Simulation summary

At the DFT-r2SCAN level, trigonal LiMgAlF₆ [P321, trigonal] shows a mean atoms-in-molecules (AIM) basin volume for Li of 2.9 Å³, a mean atoms-in-molecules (AIM) basin volume for Mg of 4.6 Å³, a mean atoms-in-molecules (AIM) basin volume for Al of 3.0 Å³ and a mean atoms-in-molecules (AIM) basin volume for F of 13.2 Å³. At the DFT-r2SCAN level, LaCu3 [Pmmn] shows a real part of the relative permittivity at 633 nm of -9.7 and an absorptive part ε2 of the complex permittivity for 633 nm light of 12. According to DFT-r2SCAN, monoclinic Pd₈Al₂S [C2/m, monoclinic] (remark: metallic, and in good metals electrons carry most of the heat) has a Pugh's ductility index (B/G) of 4.35, a longitudinal sound velocity of 4.63 km/s, a shear-wave speed cs of 1.94 km/s, a Debye sound velocity vD of 2.20 km/s, a Debye temperature TD of 266 K and a κL,min of 0.79 W/(m·K). At the r2SCAN+U level, rhombohedral NiMnCr₂O₆ [R3, rhombohedral] shows a net spin moment of 0.70 μB per atom. According to DFT-PBEsol, ScHfCu4 [P4/mmm] has a net spin moment of 0.00 μB per atom. At the DFT-r2SCAN level, monoclinic La₆RuPd₂ [P2₁/c, monoclinic] shows a shortest La–Ru distance of 2.77 Å and a shortest La–Pd distance of 2.97 Å. At the HSE06 + spin-orbit coupling level, a GaSb/GaAsSb (Sb fraction 0.875) heterostructure, (001) orientation, at the in-plane lattice constant of GaSb shows a barrier height for electrons going from GaSb to GaAs₀.₁₂₅Sb₀.₈₇₅ of -0.163 eV, a barrier height for holes going from GaSb to GaAs₀.₁₂₅Sb₀.₈₇₅ of 0.012 eV, a calculated bandgap of GaSb of 0.589 eV and a calculated bandgap of GaAs₀.₁₂₅Sb₀.₈₇₅ of 0.438 eV. According to MACE-MPA-0+D3(BJ) (machine-learned potential), tetragonal CHN (remark: doubtful: it relaxed to a cell whose proportions differ from the given one's by over 8%) has an average volume per atom of 11.3 Å³ per atom. At the r2SCAN+U level, orthorhombic ZnFeF₅·2H₂O [Imma, orthorhombic] shows a root mean square displacement (RMSD) of Zn along the crystallographic a axis at 298 K of 0.089 Å, a square root of the b-axis mean-square displacement of Zn at 298 K of 0.099 Å, a 298 K rms displacement ⟨u_c²⟩^(1/2) of zinc atoms of 0.104 Å, a root mean square displacement (RMSD) of Fe along the crystallographic a axis at 298 K of 0.073 Å, a square root of the b-axis mean-square displacement of Fe at 298 K of 0.078 Å and a 298 K rms displacement ⟨u_c²⟩^(1/2) of iron atoms of 0.094 Å. At the r2SCAN+rVV10 level, trigonal MgBe₂Te₂Se [P3m1, trigonal] shows an enthalpy of formation of -0.77 eV per atom. At the r2SCAN+rVV10 level, monoclinic Sb₃O₂S₂ [C2/m, monoclinic] shows a calculated bandgap of 0.00 eV. According to r2SCAN+rVV10, Na2Sc2NpSe6 [C2/m] has an enthalpy of formation of -1.76 eV per atom. According to DFT-r2SCAN, tetragonal PrMn₄Al₈ [I4/mmm, tetragonal] (remark: 4f moments left out) has a volume scaling exponent of the magnetic moment of 1.30 and a bulk modulus −V(∂P/∂V) of 90.9 GPa. At the r2SCAN with HSE06 band edges level, a nickel-on-tin substitution (NiSn) in orthorhombic Zn₂SnSiN₄ [Pmn2₁, orthorhombic] (reservoirs: phases into which the host would decompose) (remark: further charges may be stable) shows a defect formation energy at mid-gap of 3.74 eV. At the r2SCAN + spin-orbit coupling level, n-type carriers in cubic Zn₄P₆N₁₂Se [I4̄3m, cubic] shows a Seebeck coefficient S at T = 300 K and doping concentration 1e+18 cm⁻³ of -462 μV/K, a Seebeck coefficient S at T = 300 K and doping concentration 1e+19 cm⁻³ of -268 μV/K, a Seebeck coefficient S at T = 300 K and doping concentration 1e+20 cm⁻³ of -102 μV/K and a Seebeck coefficient S at T = 300 K and doping concentration 1e+21 cm⁻³ of -49 μV/K. According to r2SCAN+rVV10, a-Hf₁₇.₉Ta₁₁.₆Zr₁.₉O₆₈.₆ (remark: a learned potential made the glass; this method failed its lab check; its conductivities tend to be low) has an Allen-Feldman thermal conductivity at 300 K of 0.761 W/(m·K) and a thermal diffusivity κ/(ρc) at 300 K of 0.318 mm²/s.